First-principles data

Q: What does HSE06 give for an oxygen vacancy defect in PtMgSr3O6 (R-3c) (remark: further charges may be stable)?
A: The ε(2+/+) − Ev is 0.35 eV, the Ec − ε(2+/+) is 4.14 eV, the ε(+/0) − Ev is 1.37 eV and the Ec − ε(+/0) is 3.12 eV.

Q: What does MACE-MPA-0 (machine-learned potential) give for Sc6TeO4 (C2/m)?
A: The volume is 14.6 Å³ per atom.

Q: What does r²SCAN give for ordered BaZnGe0.5Si0.5 (P-6m2)?
A: The interband contribution to ε2 at 0.5 eV is 12, the interband contribution to ε2 at 0.75 eV is 9.4, the interband contribution to ε2 at 1 eV is 6.1, the interband contribution to ε2 at 1.25 eV is 16, the interband contribution to ε2 at 1.5 eV is 20 and the interband contribution to ε2 at 2 eV is 12.

Task: estimate the r²SCAN result for Nb2Co2InSb (I-42d).
Answer: Fröhlich α (holes) 0.215, hole-polaron binding energy Eb 8.2 meV, hole polaron effective mass 0.50 m0 and effective LO phonon energy ħω_LO 38 meV

Task: estimate the r²SCAN result for Sn4Pd3RhBa2 (P-4m2).
Answer: shortest Pd–Sn bond length 2.67 Å, shortest Rh–Sn bond length 2.67 Å and shortest Ba–Rh bond length 3.57 Å

Q: What does Boltzmann equation in r2SCAN+rVV10 give for ZnBe2Te3 (P3m1) (temperature: 300)?
A: The mean phonon thermal conductivity κph at 300 K calculated using r2SCAN with van der Waals corrections is 23.3 W/(m K), the smallest eigenvalue of the κL tensor at 300 K (r2SCAN-BTE) is 17.36 W/(m K), the ratio of maximum to minimum directional lattice thermal conductivity at 300 K from the Boltzmann transport equation with the r2SCAN functional is 1.51, the average frequency-normalised phonon linewidth at 300 K (Boltzmann transport, r2SCAN) is 0.53 % and the off-diagonal fraction κOD/κL at 300 K (BTE, r2SCAN) is 0.33 %.

Task: estimate the r²SCAN result for TaBAsO (P4/nmm).
Answer: crystallographic density Dx 8.819 g/cm³, nearest-neighbor distance averaged over all atoms 2.315 Å, unit cell dimension a 3.285 Å, c 9.863 Å and mean Ta-site bond distance (CN = 4) 2.116 Å

Task: estimate the r2SCAN + SOC result for Rb8HBr3Cl4 (R-3m).
Answer: bandgap (r2SCAN, SOC included) 3.72 eV

Task: estimate the r2SCAN + SOC result for Cu2O (Pn-3m).
Answer: VB split-off energy 0.13 eV, valence-band spin splitting 0.00 meV, VB spin-splitting coefficient α 0.00 eV Å, conduction-band spin splitting 0.00 meV and spin-splitting coefficient αCB 0.00 eV Å

Q: What does r2SCAN, against HSE06's band edges give for a nitrogen-on-oxygen substitution in Zn2SiO4 phase IV?
A: The donor depth below Ec is 3.77 eV, the depth of the deepest N level is 2.10 eV and the acceptor ionisation energy (EA − EV) is 2.55 eV.

Task: estimate the r²SCAN result for CaVO(AsO4) (P21).
Answer: C11 178 GPa, C12 62.8 GPa, C13 46.6 GPa, C22 202 GPa, C23 43.0 GPa and C33 101 GPa

Q: What does WC give for NaAu3ZrSe4 (P-43m)?
A: The frequency of the lowest Γ-point optical mode (negative values denote imaginary frequencies) is 14.92 cm^-1.